DFT results

Crystal & Space group & Method & Result \\
\hline
Y$_3$CuAs$_2$O$_2$ & R3m & r2SCAN+rVV10 & conventional cell volume (hexagonal axes, 24 atoms) 439.0 Å³ \\
K$_2$MnTiCl$_6$ & Pmc2$_1$ & r2SCAN+U+rVV10 & cell volume V (Z = 2) 507.6 Å³ \\